{"formula": "Al2 Nb1 O6 Sr1", "sg": "P-3m1", "xc": "MACE-MPA-0 (machine-learned potential)", "unit cell volume [Å³]": 121.2, "number of formula units Z": 1}
{"formula": "magnesium metagermanate", "sg": "R3c", "xc": "HSEsol", "unit cell volume (hexagonal axes, 30 atoms) [Å³]": 276.6, "volume per atom [Å³]": 9.220}
{"formula": "elemental silver", "sg": "Fm-3m", "xc": "r²SCAN", "unit cell volume [Å³]": 69.09, "number of atoms in the cell": 4, "volume per atom [Å³]": 17.27}
{"formula": "In1 O64 Sc31 Sr16", "sg": "Cm", "xc": "r²SCAN", "unit cell volume (Z = 2) [Å³]": 2822, "volume per atom [Å³]": 12.60}
{"formula": "Fe2 Ni2 Pd1 Pt2", "sg": "C2/m", "xc": "MACE-MPA-0 (machine-learned potential)", "unit cell volume (14 atoms) [Å³]": 188.1}
{"formula": "PtTa2S4Se2", "sg": "C2/m", "xc": "r²SCAN+D3(BJ)", "unit cell volume (18 atoms) [Å³]": 364.4, "volume per atom [Å³]": 20.24}
{"formula": "Ge1 Se3 Sn2", "sg": "Cm", "xc": "DFT-LDA", "unit cell volume [Å³]": 291.5, "number of formula units Z": 2, "volume per atom [Å³]": 24.29}
{"formula": "hcp metallic lithium", "sg": "P63/mmc", "xc": "GGA-PBEsol", "unit cell volume [Å³]": 40.16, "number of atoms in the cell": 2, "volume per atom [Å³]": 20.08}
{"formula": "GeSi2N4", "sg": "Imma", "xc": "GGA-PBEsol", "unit cell volume (28 atoms) [Å³]": 247.5}
{"formula": "C2 Ni1 Sc1", "sg": "P4/nmm", "xc": "r²SCAN", "unit cell volume (8 atoms) [Å³]": 81.28}
{"formula": "Al2 B4 N5 Sb1", "sg": "R3", "xc": "GGA-PBEsol", "unit cell volume (hexagonal axes) [Å³]": 351.2, "number of atoms in the cell": 36}
{"formula": "Hg2 Mg1 Te4 Zn1", "sg": "P-4m2", "xc": "MS-B86bl", "unit cell volume [Å³]": 267.6, "number of formula units Z": 1, "volume per atom [Å³]": 33.45}
{"formula": "Cl1 Hg3 I2 P1", "sg": "Pm", "xc": "r²SCAN", "unit cell volume [Å³]": 226.6, "number of atoms in the cell": 7}
{"formula": "BaAc5Se8", "sg": "I-4", "xc": "r²SCAN+rVV10", "unit cell volume (Z = 2) [Å³]": 830.5}
{"formula": "TiAl3Cu12", "sg": "Fmm2", "xc": "PET-MAD-S 1.6 (machine-learned potential)", "unit cell volume [Å³]": 780.0, "number of atoms in the cell": 64, "volume per atom [Å³]": 12.19}
{"formula": "Cd1 Cl6 In2 Sr1", "sg": "R3", "xc": "r²SCAN", "unit cell volume (hexagonal axes) [Å³]": 917.7, "number of atoms in the cell": 30}
{"formula": "Bi4 Si1 Te7", "sg": "P-3m1", "xc": "r²SCAN+D4", "unit cell volume [Å³]": 404.3, "number of formula units Z": 1}
{"formula": "LiCrTi2N4", "sg": "Imma", "xc": "GGA-PBEsol", "unit cell volume [Å³]": 281.3, "number of atoms in the cell": 32}
{"formula": "CaPbCl4", "sg": "C2/m", "xc": "r²SCAN+rVV10", "unit cell volume [Å³]": 348.7, "number of atoms in the cell": 12}
{"formula": "Ca2 Co1 Cu1 N1", "sg": "P4/mmm", "xc": "r²SCAN", "unit cell volume [Å³]": 87.35, "number of formula units Z": 1, "volume per atom [Å³]": 17.47}
{"formula": "Ge2 Si1", "sg": "Imma", "xc": "r²SCAN", "unit cell volume (Z = 4) [Å³]": 261.9, "volume per atom [Å³]": 21.82}
{"formula": "F3 K1 Pd1", "sg": "Pnma", "xc": "r²SCAN", "unit cell volume [Å³]": 306.2, "number of atoms in the cell": 20}
{"formula": "Pt1 S4 Sc2", "sg": "P-1", "xc": "r²SCAN+rVV10", "unit cell volume (28 atoms) [Å³]": 568.7}
{"formula": "Ca1 Ga2 O7 Sb2", "sg": "R32", "xc": "r²SCAN+rVV10", "unit cell volume (hexagonal axes) [Å³]": 560.5, "number of atoms in the cell": 36}
{"formula": "Au4 Ge1 Sb3", "sg": "Pm-3m", "xc": "r²SCAN", "unit cell volume [Å³]": 178.9, "number of atoms in the cell": 8, "volume per atom [Å³]": 22.36}
{"formula": "Cr1 Ga2 Sc1 Se6", "sg": "P3m1", "xc": "r²SCAN+rVV10", "unit cell volume [Å³]": 234.1, "number of atoms in the cell": 10}
{"formula": "SrSc4", "sg": "I4/mmm", "xc": "r²SCAN", "unit cell volume [Å³]": 296.4, "number of atoms in the cell": 10}
{"formula": "Pt1 S2 Ta1 Te2", "sg": "P3m1", "xc": "vdW-DF2", "unit cell volume (6 atoms) [Å³]": 158.7}
{"formula": "As1 P3 Pd2 Rb4", "sg": "Pm", "xc": "MACE-MPA-0 (machine-learned potential)", "unit cell volume [Å³]": 303.8, "number of formula units Z": 1}
{"formula": "C1 Ga1 Hf1 V1", "sg": "P-6m2", "xc": "GGA-PBE", "unit cell volume (8 atoms) [Å³]": 113.4}
{"formula": "RbBi3O4Cl2", "sg": "Amm2", "xc": "r²SCAN", "unit cell volume [Å³]": 413.6, "number of formula units Z": 2, "volume per atom [Å³]": 20.68}
{"formula": "Cr2CN", "sg": "Ama2", "xc": "GGA-PBEsol", "unit cell volume [Å³]": 255.0, "number of atoms in the cell": 32}